Calculated properties

- SrY₃Ir₈ (R3m, No. 160): r2SCAN volume-normalized absorption cross section of a small nanosphere in water (400–700 nm) 12 μm²/μm³, volume-normalized absorption cross section of a small nanosphere in water (700–1350 nm) 2.6 μm²/μm³
- RuCu₃Al₈ (C222, No. 21), biaxial ε∥ = +3.6%, (010) plane: rSCAN theoretical band gap Eg 0.0 eV
- a-Co₀.₇₂Ta₀.₁₁Fe₀.₁B₀.₀₇: r2SCAN (remark: a learned potential made the glass) density d 10.0 g/cc
- quartz (SiO₂) (P3₂21, No. 154), As_Si–Fᵢ center: r2SCAN metastable E(0/1−) - E_VBM 4.66 eV